Calculated properties

## a-Zn₀.₃₈Sn₀.₃₇In₀.₂₅O₁.₄₉₅
r²SCAN results
remark: a learned potential made the glass
static dielectric constant: 15.794

## a-Hf₀.₅La₀.₂₉Zr₀.₂₁OxNy (N/(N+O) = 0.17)
r²SCAN results
remark: a learned potential made the glass
static dielectric constant: 23.501

## a-Si₀.₈₈B₀.₁₂OxNy (N/(N+O) = 0.25)
r²SCAN results
remark: a learned potential made the glass
static dielectric constant: 4.70

## a-Si₀.₉₁Ba₀.₀₉O₁.₉₁
r²SCAN results
remark: a learned potential made the glass
static dielectric constant: 4.894

## a-Si₀.₆₂Al₀.₃₈OxNy (N/(N+O) = 0.56)
r²SCAN results
remark: a learned potential made the glass
static dielectric constant: 8.361

## Si-Ti-Al-O glass (cation ratio Si:Ti:Al = 88:7:5)
r²SCAN results
remark: a learned potential made the glass
static dielectric constant: 4.273

## amorphous Zr59Hf35Ti6 oxide
r²SCAN results
remark: a learned potential made the glass
static dielectric constant: 22.523

## amorphous La59Ta31Zr5Te5 oxide
r²SCAN results
remark: a learned potential made the glass
static dielectric constant: 22.9

## amorphous Hf52Lu35Al13 oxide
r²SCAN results
remark: a learned potential made the glass
static dielectric constant: 15.278

## a-Hf₀.₃₅Mg₀.₃Al₀.₂₆Ti₀.₀₉O₁.₅₇
r²SCAN results
remark: a learned potential made the glass
static dielectric constant: 13.803

## a-La₀.₄₅Si₀.₃₄Al₀.₂₁O₁.₆₇
r²SCAN results
remark: a learned potential made the glass
static dielectric constant: 14.427

## a-Sn₀.₆₉In₀.₂₃Al₀.₀₈O₁.₈₄₅
r²SCAN results
remark: a learned potential made the glass
static dielectric constant: 15.101

## amorphous Sn69W17Ga14 oxide
r²SCAN results
remark: a learned potential made the glass
static dielectric constant: 15.940

## a-Al₀.₉₃Ba₀.₀₇O₁.₄₆₅
r²SCAN results
remark: a learned potential made the glass
static dielectric constant: 8.353

## a-Hf₀.₆₂Al₀.₃Ta₀.₀₈O₁.₈₉
r²SCAN results
remark: a learned potential made the glass
static dielectric constant: 15.1

## a-Zr₀.₅₃Hf₀.₂₆La₀.₂₁O₁.₈₉₅
r²SCAN results
remark: a learned potential made the glass
static dielectric constant: 23.139